Formula & Space group & Method & Result \\
\hline
cubic Sr2NiWO6 & Fm-3m & r2SCAN+U & gap slope with pressure -11.7 meV/GPa; calculated gap slope with log volume 1.83 eV; log moment slope with log volume -0.02; hydrostatic bulk modulus 156 GPa \\
MgCoTeO6 & P-31c & r2SCAN+U & gap slope with pressure -16.6 meV/GPa; calculated gap slope with log volume 2.14 eV; calculated least direct gap slope with log volume 2.16 eV; log moment slope with log volume 1.02; hydrostatic bulk modulus 129 GPa \\